First-principles data

Calculations on VCoGe (Pnma) with r2SCAN yield a net magnetization of 0.00 μB/atom.
With r2SCAN, we obtain for the Mössbauer hyperfine parameters of 237Np in NpZn3P3 (P63/mmc) a chemical isomer shift of neptunium with respect to NpAl2 of 17 mm/s.
With r2SCAN, we obtain for Sc3Co (P212121) a ⟨q_Bader⟩(Sc) of 1.00 e and a ⟨q_Bader⟩(Co) of -2.99 e.
With r2SCAN, we obtain for Ba2BiNbO6 (R-3) an EFG V_zz (O) of 2.28 ×10²¹ V/m², an EFG asymmetry parameter η at the O site of 0.37, a magnitude of the O quadrupole coupling constant of 1.41 MHz and a highest ν_NQR(O) of 0.414 MHz.
With r2SCAN, we obtain for Rb3Ta3O6(BO3)2 (P-62m) a 2p orbital population per O atom (occupied states) of 5.0 and an O 2p-band center vs. VBM (occupied states) of -2.41 eV.
Calculations on IrRuSi2 (Pmn21) with PBEsol yield a volume of 13.5 Å^3/atom.
With r2SCAN, we obtain for Sr3In8Ge3 (Immm) a 4p orbital population per Ge atom (occupied states) of 2.7 and a band center ε_4p − E_F of occupied Ge states of -2.84 eV.
With r2SCAN, we obtain for ZnH4C4O4 (C2) a H–C nearest-neighbor distance of 1.09 Å, a C–O nearest-neighbor distance of 1.26 Å and a Zn–O nearest-neighbor distance of 1.95 Å.
Calculations on a neutral Se-on-Te antisite in Zr3SSe4Te (P3m1) (36-atom cell) with HSE06+D3(BJ) (remark: doubtful: the average over energy may be far from the value at the Fermi level itself, and can even change the other way) yield a density of states N(E) averaged over approximately E_F ± 0.4 eV of 0.068 states/eV per atom.
With HSE06, we obtain for Rb2LaSmO4 (P2/m) (remark: 4f levels left out) a calculated smallest valence-to-conduction band separation at the same k-point of 4.68 eV.
Calculations on RbTl2CuBr5 (I4cm) with r2SCAN+U+rVV10 yield a Tl 6s partial density of states at the Fermi level per eV per Tl atom of 0.29, a Tl 6p partial density of states at the Fermi level per eV per Tl atom of 0.031, a Cu 3d partial density of states at the Fermi level per eV per Cu atom of 0.58 and a Br 4p partial density of states at the Fermi level per eV per Br atom of 0.38.
Calculations on ordered Ti0.5Zr0.5SnAs (P4mm) (on the lattice of TiZrSn2Sb2) with LDA yield a density of states N(E) averaged over approximately E_F ± 0.2 eV of 0.564 states/eV per atom.
With r2SCAN+rVV10, we obtain for P-3m1 BaMg2As2(10-11) on Pna21 BeSiN2(100) a work of interfacial separation of 1.33 J/m2, a smallest cross-interface atomic separation of 1.98 Å and an interfacial dipole of -1.56 eV.
With r2SCAN, we obtain for Na3SeF (Pm-3m) a donor level depth E_C − E_D (hydrogenic model) of 50.82 meV, an orbit radius of a donor electron in the hydrogenic model of 13.6 Å and a static relative permittivity ε_r screening a point charge of 10.8.
With r2SCAN+D3(BJ)-ATM, we obtain for Cs2AgBiCl6 double perovskite (-0.8% biaxial strain in the (001) plane) a static dielectric constant of 10.3.
Calculations on ScAgSe2 (R3m) with LDA (VWN) yield a calculated band gap of 0.70 eV.
With r2SCAN+U+rVV10, we obtain for FeBr2F2 (Cmmm) an EFG V_zz (F) of -7.05 ×10²¹ V/m² and an EFG asymmetry parameter η at the F site of 0.57.
Calculations on Pd4CuGa (Cmmm) with r2SCAN yield a Pd 4d partial density of states at the Fermi level per eV per Pd atom of 0.27, a Cu 3d partial density of states at the Fermi level per eV per Cu atom of 0.15, a Ga 4s partial density of states at the Fermi level per eV per Ga atom of 0.10 and a Ga 4p partial density of states at the Fermi level per eV per Ga atom of 0.23.
Calculations on Zr4Os8Si3B (Pm-3m) with r2SCAN yield a D_calc of 13.87 g/cm^3, an energy above the convex hull of competing phases of 427 meV atom⁻¹, an energy of cohesion of 6.97 eV atom⁻¹ and a D(E_F) of 0.38 per eV per atom.
With r2SCAN, we obtain for CrZn5 (Cmmm) a ⟨q_Bader⟩(Cr) of 0.58 e and a ⟨q_Bader⟩(Zn) of -0.12 e.
Calculations on a Zr2NiAs2(0001) slab (P63/mmc) (outermost layer Zr, subsurface As) with r2SCAN yield a WF of 3.99 eV.
Calculations on non-crystalline Te-Ge-Si (12 at.% Ge and 8 at.% Si, balance Te) with r2SCAN+rVV10 (remark: a learned potential made the glass) yield a vibrational specific heat (harmonic, T = 100 K) of 0.173 J/(g K), a vibrational specific heat (harmonic, T = 150 K) of 0.194 J/(g K), a vibrational specific heat (harmonic, T = 200 K) of 0.204 J/(g K), a vibrational specific heat (harmonic, T = 250 K) of 0.209 J/(g K), a vibrational specific heat (harmonic, T = 300 K) of 0.213 J/(g K) and a vibrational specific heat (harmonic, T = 400 K) of 0.216 J/(g K).
With r2SCAN, we obtain for Ca2Te7O16 (C2) (temperature: 300) a max. principal κ_L (300 K, BTE, r2SCAN) of 0.85 W/(m·K), a mean κ_lat at 300 K with no phonon–isotope scattering (r2SCAN phonon BTE) of 0.70 W/(m·K), a τ_4ph⁻¹/τ_tot⁻¹ for heat-carrying modes (r2SCAN-BTE, T = 300 K) of 26.1 %, a phonon mean free path at 50% cumulative lattice thermal conductivity at 300 K (BTE, r2SCAN) of 7.0 nm, a κ_ph,a (300 K, r2SCAN BTE) of 0.70 W/(m·K) and a BTE-calculated b-direction phonon thermal conductivity κ_ph at 300 K in r2SCAN of 0.57 W/(m·K).
With r2SCAN+rVV10, we obtain for Cs2PuO5 (P4/mmm) a 2p orbital population per O atom (occupied states) of 4.5 and an O 2p-band center vs. VBM (occupied states) of -2.26 eV.
Calculations on Ti6GaSi (P-6m2) with HSE06 yield a density of states N(E) averaged over approximately E_F ± 0.4 eV of 0.514 states/eV per atom.
With r2SCAN with HSE06 band edges, we obtain for a lithium-on-magnesium antisite (Li_Mg) in Li2MgBr4 (Cmmm) (in the growth that favours it most) (remark: further charges may be stable) a formation energy for E_F in the middle of the band gap of 0.02 eV.
Calculations on half-Heusler TaRuSb with r2SCAN shifted to the HSE06 gap yield a coefficient of direct absorption for 589 nm light of 0.00 per μm and an ideal solar cell efficiency for a 0.5 μm thick absorber with direct absorption only of 4.4 %.
With HSE06, we obtain for MgSc3Mn2 (P4/mmm) (on the lattice of MgSc3Ru2) a calculated band gap of 0.00 eV.
With HSE06, we obtain for Na2LiFeH6 (P-3m1) (spins parallel) a maximum local spin moment of 1.124 μ_B.
With LDA, we obtain for TiNi4Au (F-43m) (at 2.5 GPa) a density of states N(E) averaged over approximately E_F ± 0.2 eV of 0.650 states/eV per atom.
With r2SCAN, we obtain for Li2YScS4 (P2/m) a Sc–S nearest-neighbor distance of 2.60 Å, a Li–S nearest-neighbor distance of 2.65 Å and an Y–S nearest-neighbor distance of 2.70 Å.
Calculations on AgCuHgGeTe4 (I-4) with r2SCAN (remark: without scattering by electrons) yield a κ_ph,a (300 K, r2SCAN BTE) of 1.42 W/(m·K), a BTE-calculated b-direction phonon thermal conductivity κ_ph at 300 K in r2SCAN of 1.42 W/(m·K), a c-axis lattice thermal conductivity at 300 K from the Boltzmann transport equation with r2SCAN of 1.41 W/(m·K), a mean κ_lat at 300 K with no phonon–isotope scattering (r2SCAN phonon BTE) of 1.42 W/(m·K) and a max. principal κ_L (300 K, BTE, r2SCAN) of 1.42 W/(m·K).